Simulation summary

Calculations on LaNiZn (Pnma, no. 62) with PBE yield a volume of 20 A^3/atom. With PBE, we obtain for Cs$_3$LiPb$_4$ (P$\bar{4}$m2, no. 115) a ρ of 5.28 g/cm³, an E$_{compound}$ − E$_{competing}$ phases of 36 meV per atom, an atomisation energy per atom of 2.18 eV per atom and a DOS at E$_F$ of 0.02 per eV per atom. Calculations on Na2LiAgTe2 (Ibam) with r²SCAN+rVV10 yield a formation energy per atom of -0.8 eV per atom. Calculations on NaNbV$_2$O$_8$ (Pnma, no. 62) with r²SCAN+rVV10 yield a theoretical minimum direct band gap of 2.92 eV. With r2SCAN, we obtain for RbTaF6 (Fm-3m) a magnetic moment per atom of 0.0 Bohr magnetons per atom. Calculations on GdCr$_3$Si$_2$ (P6/mmm, no. 191) with r2SCAN yield a maximum atomic magnetic moment μ$_{max}$ of 7.17 Bohr magnetons, a magnetisation μ$_{0M}$ of 0.00 T, an absolute DOS spin polarization at E$_F$ of 0.0 % and a ferromagnetic stabilization energy relative to the lowest competing magnetic order of -198.1 meV per magnetic atom. With TPSS, we obtain for VMoS5 (I4mm) (at 8 GPa) a near-Fermi-level density of states (DOS, window half-width ≈ 0.2 eV) of 0.609 states/eV per atom. With r2SCAN, we obtain for Gd$_2$GaGe$_2$ (P4/mbm, no. 127) a maximum atomic magnetic moment μ$_{max}$ of 7.11 Bohr magnetons, a magnetisation μ$_{0M}$ of 0.00 T, an absolute DOS spin polarization at E$_F$ of 0.0 % and a ferromagnetic stabilization energy relative to the lowest competing magnetic order of -24.9 meV per magnetic atom.